Ca5Pd2In (I4/mcm) / r²SCAN / Ca 3d partial density of states at the Fermi level per eV per Ca atom: 0.21 / Pd 4d partial density of states at the Fermi level per eV per Pd atom: 0.043 / In 5s partial density of states at the Fermi level per eV per In atom: 0.028 / In 5p partial density of states at the Fermi level per eV per In atom: 0.29
orthorhombic ZrNi2Pt (Cmcm) / r²SCAN / Zr 4d partial density of states at the Fermi level per eV per Zr atom: 0.13 / Ni 3d partial density of states at the Fermi level per eV per Ni atom: 0.28 / Pt 5d partial density of states at the Fermi level per eV per Pt atom: 0.12
rhombohedral Y8Sb3AsTe4 (R-3m) / r2SCAN+rVV10 / Y 4d partial density of states at the Fermi level per eV per Y atom: 0.68 / Sb 5s partial density of states at the Fermi level per eV per Sb atom: 0.004 / Sb 5p partial density of states at the Fermi level per eV per Sb atom: 0.084 / As 4s partial density of states at the Fermi level per eV per As atom: 0.006 / As 4p partial density of states at the Fermi level per eV per As atom: 0.058 / Te 5s partial density of states at the Fermi level per eV per Te atom: 0.004
orthorhombic Cr2IrB2 (Immm) / r²SCAN / Cr 3d partial density of states at the Fermi level per eV per Cr atom: 0.69 / Ir 5d partial density of states at the Fermi level per eV per Ir atom: 0.38 / B 2p partial density of states at the Fermi level per eV per B atom: 0.20
rhombohedral Ti2InC (R-3m) / r²SCAN / Ti 3d partial density of states at the Fermi level per eV per Ti atom: 0.52 / In 5s partial density of states at the Fermi level per eV per In atom: 0.026 / In 5p partial density of states at the Fermi level per eV per In atom: 0.15 / C 2p partial density of states at the Fermi level per eV per C atom: 0.031
monoclinic CaY3Ru (C2/m) / r²SCAN / Ca 3d partial density of states at the Fermi level per eV per Ca atom: 0.55 / Y 4d partial density of states at the Fermi level per eV per Y atom: 0.71 / Ru 4d partial density of states at the Fermi level per eV per Ru atom: 0.33
Sc3PtGa2AlGe2 (Amm2) / r²SCAN / Sc 3d partial density of states at the Fermi level per eV per Sc atom: 0.74 / Pt 5d partial density of states at the Fermi level per eV per Pt atom: 0.32 / Ga 4s partial density of states at the Fermi level per eV per Ga atom: 0.070 / Ga 4p partial density of states at the Fermi level per eV per Ga atom: 0.24 / Al 3p partial density of states at the Fermi level per eV per Al atom: 0.21 / Ge 4s partial density of states at the Fermi level per eV per Ge atom: 0.033
orthorhombic Mg3In2Sn (Cmmm) / r²SCAN / In 5s partial density of states at the Fermi level per eV per In atom: 0.11 / In 5p partial density of states at the Fermi level per eV per In atom: 0.40 / Sn 5s partial density of states at the Fermi level per eV per Sn atom: 0.070 / Sn 5p partial density of states at the Fermi level per eV per Sn atom: 0.40